Calculated properties

r²SCAN predicts that orthorhombic TiCo2Sn2 intermetallic (#59) has a Vzz(Ti) of 3.73 ×10²¹ V/m², an electric field gradient asymmetry η at the titanium nucleus of 0.94, a size of the Ti NMR quadrupolar coupling CQ of 22.3 MHz and a highest pure quadrupole resonance frequency of titanium of 4.31 MHz.

r²SCAN gives Cu6In (R-3) a DOS at the Fermi level of 0.31 per eV per atom.

r2SCAN+rVV10 gives a bilayer with SrFI on top of Bi2Te2Se an adhesion energy of 10.3 meV/Å^2, an interlayer spacing of 3.83 angstrom and an interface dipole of -0.0960 eV.

r2SCAN+rVV10 with HSE06 band edges gives Al vacancy in AgMg2AlSe4 (I-42m) (in the growth that favours it most) (remark: further charges may be stable) a defect formation enthalpy with the Fermi energy at midgap of 2.67 eV.